Simulation summary

rhombohedral sodium hexafluoroarsenate(V) (R-3) by r²SCANh → unit-cell volume (hexagonal axes, 24 atoms) 324.5 Å³, volume per atom 13.52 Å³